First-principles data

MgLa₂N₂ (I4/mmm, tetragonal) by GGA-PBEsol -> cell volume (Z = 2) 188.9 Å³
bcc Zr by PET-MAD-S 1.6 (machine-learned potential) -> cell volume 46.36 Å³, number of atoms in the cell 2
Ru₆CoCu (Pm3̄, cubic) by GGA-PBEsol -> cell volume 104.6 Å³, number of formula units Z 1
Ge₂P₂Te₅ (P3̄m1, trigonal) by rVV10 -> cell volume 249.0 Å³, number of formula units Z 1, volume per atom 27.66 Å³
AgBi₄Te₇ (P3̄m1, trigonal) by r2SCAN+rVV10 -> cell volume 394.8 Å³, number of atoms in the cell 12
LiBa₂₄N₈F₂₃ (Cm, monoclinic) by r2SCANh -> cell volume (Z = 2) 2598 Å³
Ta₂NbRu (Fm3̄m, cubic) by GGA-PBEsol -> cell volume (Z = 4) 260.1 Å³
KInO2 (R3m) by GGA-PBEsol -> cell volume (hexagonal axes) 172.9 Å³, number of formula units Z 3
Ba4SbBiO (I4mm) by GGA-PBEsol -> cell volume (14 atoms) 501.3 Å³
Co3Al (Pm-3m) by OFR2 -> cell volume 44.14 Å³, number of formula units Z 1
LiAlS₂ (P4̄m2, tetragonal) by HSEsol -> cell volume (4 atoms) 76.52 Å³
Pb₂SnTi₃O₉ (P4/mmm, tetragonal) by MACE-MPA-0 (machine-learned potential) -> cell volume (15 atoms) 187.2 Å³